HSE06 gives W on In's site next to interstitial H in InGaZnO4 [P2/m] (an ordered alloy) (remark: W_In–H_i(+4) may not be converged; W_In(+3) may not be converged) a pair binding energy for W_In³⁺ + Hᵢ⁺ -> (W_In-Hᵢ)⁴⁺ (positive = bound) of -0.66 eV.